DFT (r2SCAN) predicts that WLa3N5 (I4/mcm) (remark: has imaginary modes) has an ε_inf of 8.41, an index of refraction of 2.90, a birefringence Δn of 0.084, a normal-incidence reflectivity from ε_∞ of 0.237, an electronic polarizability of 24.2 Å³ per formula unit and a maximum polar-mode LO frequency ω_LO of 857 cm-1. r2SCAN+rVV10 predicts that In2Ba3As4 (Pnnm) has a stiffness coefficient c44 of 40.6 GPa, a stiffness coefficient c55 of 28.0 GPa and a stiffness coefficient c66 of 20.3 GPa. TPSSh predicts that SeO3 (selenium trioxide) (P-421c) has a computed E_g^dir of 3.806 eV and a 50th-percentile optical transition energy of 9.054 eV. DFT (r2SCAN) gives Ba2CaAsO6 (Fm-3m) a per-atom electron population of the occupied Ba(5p) states of 5.9, an occupied Ba 5p band centre relative to E_F of -10.55 eV, a per-atom electron population of the occupied As(4s) states of 0.6, an occupied As 4s band centre relative to E_F of -8.39 eV, a per-atom electron population of the occupied As(4p) states of 1.1 and an occupied As 4p band centre relative to E_F of -4.72 eV. r2SCAN + SOC predicts that holes in GaTe (gallium(II) telluride) (R-3m) (remark: The undoped crystal's own electrons and holes change the coefficient by 10 μV/K or more up to 10¹⁸ per cm³ at 600 K and up to 10¹⁹ at 900 K, and the second set's often at heavier doping and lower temperature too. Those values, of which some even have their sign reversed, hang on the gap, and on giving electrons and holes the same relaxation time. r2SCAN usually makes a gap too narrow. HSE06 gives these bands a gap of 0.69 eV) has a Seebeck coefficient α for a doping density of 1e+18/cm³ at 300 K of 339 μV/K, a Seebeck coefficient α for a doping density of 1e+19/cm³ at 300 K of 160 μV/K and a Seebeck coefficient α for a doping density of 1e+20/cm³ at 300 K of 51 μV/K. PET-OMat-S (machine-learned potential) gives SnTi3 (Pm-3m) (+0.8% biaxial strain in the (001) plane) an energy relative to the unstrained structure of -0.086 meV/atom and a ⟨σ_∥⟩ (tension positive) of 0.006 GPa. HSE03 gives a neutral Ni vacancy (next to 4 Se and 2 Te) in a sheet of Ni2TeSe3 (36-atom cell) a work function Φ of 4.90 eV. DFT-PBEsol gives In2SbAs (P-4m2) a lowest Γ-point phonon frequency excluding acoustic modes (imaginary reported as negative) of 40.69 cm-1, a mean κ_lat (T = 300 K) of 10.82 W/m-K, a κ_ph(300 K) perpendicular to the c axis of 11.23 W/m-K, a c-axis component of the lattice thermal conductivity tensor at 300 K of 9.999 W/m-K and an average lattice thermal conductivity of the isotopically pure crystal at 300 K of 10.85 W/m-K. DFT (r2SCAN) gives Ru3LaBa4O12 (C2/m) a stiffness coefficient c11 of 169 GPa, a stiffness coefficient c12 of 67.0 GPa, a stiffness coefficient c13 of 84.5 GPa, a stiffness coefficient c22 of 173 GPa, a stiffness coefficient c23 of 82.9 GPa and a stiffness coefficient c33 of 173 GPa. DFT (r2SCAN) predicts that Cu3CaLi4F12 (Im-3) has a net magnetization of 0.15 μB/atom. MACE-MPA-0 (machine-learned potential) predicts that Sr3Ge2O7 (I4/mmm) (+1.5% uniaxial strain along [110]) has an energy relative to the unstrained structure of 2.028 meV/atom and a longitudinal stress in uniaxial tension (+) or compression (−) of 3.394 GPa. hybrid DFT (HSE06) gives K4H3F (I4/mmm) a computed bandgap energy of 4.85 eV. DFT (r2SCAN) predicts that Ta4Nb3Re (P4/mmm) has an unscreened plasma energy of the conduction electrons of 7.02 eV, a lowest of the three principal unscreened plasma energies of 5.16 eV, a lowest plasmon excitation energy of 22.58 eV, a LSPR quality factor −ε′/ε″ (λ = 633 nm) of 0.08, an absorptance averaged over the solar spectrum in the opaque limit of 35 % and a luminous transmittance of a 10 nm thick film of 24 %. r2SCAN with HSE06 band edges gives Ga on the Al site (GaAl) in AlGaCu2O4 (P-3m1) (in the growth that favours it most) a ΔE_f(q = 0) with the Fermi energy at the VBM of 0.06 eV. DFT (r2SCAN) predicts that Hg3Cd3Se5Te (P3m1) (-1.5% biaxial strain in the (10-10) plane, other dimensions held) has a lowest Γ-point phonon frequency excluding acoustic modes (imaginary reported as negative) of 13.98 cm-1. DFT (r2SCAN) predicts that Bi2Au2Ag3 (C2/m) has a N(E_F) including spin-orbit coupling of 0.31 per eV per atom.